zinc blende gallium(III) antimonide, Sb 3d, reference: antimony, in space group 166 by DFT (r2SCAN) -> core-level binding energy referenced to the VBM 527.80 eV, binding energy shift ΔEB -0.40 eV, ΔBE (initial-state contribution) -0.76 eV, screening correction to the initial-state core-level shift 0.36 eV
rhombohedral WSrBa2O6 [R-3, rhombohedral] by r²SCAN+SOC -> valence-band spin splitting 0.00 meV, valence-band spin-splitting strength αv 0.00 eV Å, spin-splitting energy ΔE (CB) 0.00 meV, spin-splitting coefficient αCB 0.00 eV Å
LiNbO3-type PbZnO3 [R3c], at 300 K by DFT (r2SCAN) -> phonon thermal conductivity in the a direction inside one 100 nm grain 3.5 W/(m·K), lattice contribution to the thermal conductivity along b within one grain of size 100 nm 3.5 W/(m·K), phonon thermal conductivity in the c direction inside one 100 nm grain 3.5 W/(m·K)
hexagonal Sn5In3Li3 (10-10) [P63mc, hexagonal] by r²SCAN+rVV10 -> work function φ 3.79 eV
Y3CoBi [P21/m] by r²SCAN+rVV10 -> magnetisation μ0M 0.20 T, spin polarization at the Fermi level 21 %
Ti2AlC(0001) [P63/mmc]/SrHBr(001) [P4/nmm] stack by r²SCAN+rVV10 -> minimum interfacial distance 2.64 Å, interface dipole barrier 1.93 eV
orthorhombic MnSrRbO4 [P212121, orthorhombic] by r²SCAN+U -> magnetic moment per atom 0.29 Bohr magnetons per atom
monoclinic CdBaB2O5 [C2, monoclinic] by DFT (r2SCAN) -> density-of-states mass of conduction electrons 0.56 m0, effective density of states at the conduction band edge at 300 K 1e+19 per cm³, energy difference between the first and second conduction bands 2.66 eV, effective mass (holes) 3.4 m0, valence-band density-of-states effective mass 5.4 m0, hole effective density of states (Nv) at 300 K 3.2e+20 per cm³
tetragonal SnMgTl2S4 [I-42m, tetragonal] by r²SCAN+rVV10 -> E_hull 30 meV per atom, crystal binding energy relative to isolated atoms 3.57 eV per atom, volumetric mass density 5.66 g cm⁻³, formation energy E_f calculated with spin–orbit coupling (SOC) -0.744 eV per atom
trigonal YHBrI [P-3m1, trigonal] by HSE06+D3(BJ) -> cell volume per atom 22.9 Å³/atom
CsPO2N2H4 [P43212] by DFT (r2SCAN) -> electric field gradient (EFG) Vzz at cesium nuclei -2.32 ×10²¹ V/m², EFG asymmetry parameter η at the Cs site 0.36, magnitude of e²qQ/h at the Cs site 0.193 MHz, highest Cs NQR frequency 0.041 MHz, electric field gradient (EFG) Vzz at phosphorus nuclei -3.87 ×10²¹ V/m², EFG asymmetry parameter η at the P site 0.80
orthorhombic Au3Hf [Pmmn, orthorhombic] by DFT (r2SCAN) -> magnetic moment per atom 0.00 Bohr magnetons per atom